Simulation summary

rhombohedral AlSiTe (R-3m, rhombohedral) / an optimally tuned hybrid (PBE-based, with a spin-orbit correction) / calculated Eg,dir − Eg,fund (OT hybrid functional) 0.26 eV
hexagonal Mg2Sn3O8 (P6_3mc, hexagonal) / an optimally tuned hybrid (PBE-based, with a spin-orbit correction) / calculated Eg,dir − Eg,fund (OT hybrid functional) 0.00 eV
trigonal Ca2Ga2Se2S3 (P-3m1, trigonal) / an optimally tuned hybrid (PBE-based, with a spin-orbit correction) / calculated Eg,dir − Eg,fund (OT hybrid functional) 0.00 eV
HgCdS2 (P3m1) / an optimally tuned hybrid (PBE-based, with a spin-orbit correction) / calculated Eg,dir − Eg,fund (OT hybrid functional) 0.00 eV